Simulation summary

N12 gives Cu2HgSnS4 (I-42m) a volume of the conventional unit cell of 335.8 Å³ and a number of formula units Z of 2.